First-principles data

triclinic GeSbF5 (P1)
functional: DFT (r2SCAN)
Kurtz–Perry effective second-harmonic generation coefficient d_KP: 1.15 pm/V
max. d_SHG (all polarizations parallel): 1.93 pm/V
Miller coefficient: 0.193 pm/V

Sr2MgGe2O7 (P-421m)
functional: DFT (r2SCAN)
Kurtz–Perry effective second-harmonic generation coefficient d_KP: 0.13 pm/V
max. d_SHG (all polarizations parallel): 0.18 pm/V
Miller coefficient: 0.019 pm/V

tetragonal ZnBeS2 (P-4m2)
functional: DFT (r2SCAN)
Kurtz–Perry effective second-harmonic generation coefficient d_KP: 4.22 pm/V
max. d_SHG (all polarizations parallel): 5.77 pm/V
Miller coefficient: 0.057 pm/V

SrZnB2O5 (C2)
functional: DFT (r2SCAN)
Kurtz–Perry effective second-harmonic generation coefficient d_KP: 1.38 pm/V
max. d_SHG (all polarizations parallel): 2.33 pm/V
Miller coefficient: 0.208 pm/V

orthorhombic Rb2LiVO4 (Cmc21)
functional: DFT (r2SCAN)
Kurtz–Perry effective second-harmonic generation coefficient d_KP: 1.61 pm/V
max. d_SHG (all polarizations parallel): 2.67 pm/V
Miller coefficient: 0.293 pm/V

monoclinic zinc succinate (ZnH4C4O4) (C2)
functional: DFT (r2SCAN)
Kurtz–Perry effective second-harmonic generation coefficient d_KP: 0.70 pm/V
max. d_SHG (all polarizations parallel): 0.94 pm/V
Miller coefficient: 0.228 pm/V

CaNiO3 (P63mc)
functional: DFT (r2SCAN)
Kurtz–Perry effective second-harmonic generation coefficient d_KP: 6.20 pm/V
max. d_SHG (all polarizations parallel): 14.7 pm/V
Miller coefficient: 0.051 pm/V

monoclinic Ru2SbAs3 (Pm)
functional: DFT (r2SCAN)
Kurtz–Perry effective second-harmonic generation coefficient d_KP: 52.3 pm/V
max. d_SHG (all polarizations parallel): 102 pm/V
Miller coefficient: 0.007 pm/V